| crystal | symmetry | method | remark | result |
|---|---|---|---|---|
| orthorhombic AgTaS3 | No. 63 | DFT-PBEsol | - | unit-cell volume 358.0 Å³; number of atoms in the cell 20 |
| NiCu3 | R-3m | DFT-PBE | - | unit cell volume (hexagonal axes) 138.9 Å³; number of formula units Z 3 |
| CuAu-I-type MnPd | - | DFT-PBEsol | not the ground state | cell volume (2 atoms) 28.99 Å³ |
| TiReS3Se | P3m1 | PBE+D3(BJ) | - | volume of the unit cell 110.4 Å³; number of formula units Z 1 |
| ScZrV2P2 | I4mm | hybrid DFT (HSE06) | - | unit-cell volume (Z = 2) 181.4 Å³ |
| monoclinic CsInAs | No. 12 | MACE-MPA-0 (machine-learned potential) | - | volume of the conventional unit cell (12 atoms) 440.7 Å³ |
| orthorhombic Mg2LaScMn4Al2 | No. 21 | DFT-PBEsol | - | volume of the unit cell 352.8 Å³; number of atoms in the cell 20 |
| tetragonal SnSi2 | No. 139 | PET-OMat-S (machine-learned potential) | - | unit cell volume 118.7 Å³; number of formula units Z 2 |
| orthorhombic C2H6Cl5SeTa | No. 36 | PET-OMat-S+D3(BJ) (machine-learned potential) | - | volume of the unit cell (60 atoms) 1036 Å³; volume per atom 17.26 Å³ |
| trigonal Rb3ClI2 | No. 164 | r²SCAN+D4 | - | unit cell volume 268.1 Å³; number of formula units Z 1 |
| monoclinic AgInZrSe3 | No. 11 | hybrid DFT (HSE06) | - | unit-cell volume 309.7 Å³; number of atoms in the cell 12 |
| orthorhombic Y2Cu2O5 | No. 33 | r²SCAN+U | - | volume of the unit cell (36 atoms) 472.0 Å³ |
| K2Na3H5 | C2/m | BEEF-vdW | - | cell volume 360.3 Å³; number of formula units Z 2 |
| triclinic SrIn2WTe6 | No. 1 | DFT (r2SCAN) | - | unit cell volume 1405 Å³; number of formula units Z 4; volume per atom 35.13 Å³ |
| orthorhombic NbMo3 | No. 71 | hybrid DFT (HSE06) | - | volume of the conventional unit cell (8 atoms) 127.4 Å³ |
| orthorhombic NbPt2 | No. 71 | DFT-PBE | - | cell volume V 97.11 Å³; number of formula units Z 2; volume per atom 16.19 Å³ |
| YZrWOs3 | P63mc | DFT (r2SCAN) | - | cell volume (12 atoms) 213.1 Å³ |
| orthorhombic Zr4CN3 | No. 47 | DFT-PBEsol | - | unit cell volume (Z = 1) 96.39 Å³; volume per atom 12.05 Å³ |
| Mg2Cd3SSe4 | Cm | DFT (r2SCAN) | - | unit-cell volume (20 atoms) 541.2 Å³ |
| LaNiAg | Cmcm | DFT-PBEsol | - | cell volume (12 atoms) 244.1 Å³ |
| monoclinic W2SeSTe2 | No. 6 | rVV10 | - | volume of the conventional unit cell 278.7 Å³; number of atoms in the cell 12; volume per atom 23.23 Å³ |
| orthorhombic HgZnSeTe | No. 25 | Stillinger-Weber (force field) | - | unit cell volume 112.0 Å³; number of atoms in the cell 4 |
| monoclinic SrZnSO5 | No. 15 | HISS | - | cell volume V (32 atoms) 344.5 Å³ |
| trigonal RuPdIrSi6 | No. 156 | MACE-MPA-0 (machine-learned potential) | - | unit cell volume 141.8 Å³; number of formula units Z 1 |
| monoclinic Rb2(SH)Br | No. 11 | r²SCAN+rVV10 | - | conventional cell volume (Z = 2) 313.5 Å³ |
| orthorhombic Ga4PAs2Sb | No. 38 | PET-OMat-S (machine-learned potential) | - | unit cell volume 393.5 Å³; number of formula units Z 2 |
| rhombohedral MoIr | No. 166 | PW91 | - | unit-cell volume (hexagonal axes) 91.00 Å³; number of atoms in the cell 6 |
| MgLaMn2Al | I-4m2 | optB88-vdW | - | unit cell volume 193.1 Å³; number of atoms in the cell 10 |
| monoclinic CaMg3Ti4O12 | No. 6 | rigid-ion Morse (force field) | - | unit cell volume (20 atoms) 208.4 Å³ |
| orthorhombic K4IBr3 | No. 65 | r²SCAN+rVV10 | - | cell volume 591.5 Å³; number of formula units Z 2 |
| monoclinic Hf2O3Se | No. 11 | r²SCAN+rVV10 | - | cell volume (Z = 12) 1032 Å³ |
| UCuP2 | P4/nmm | OFR2 | - | unit-cell volume (Z = 2) 131.9 Å³ |